Calculated properties

Ba2ThAs2Se (space group P-3m1, no. 164) / r2SCAN+rVV10 / volume of the unit cell (Z = 1): 197.6 Å³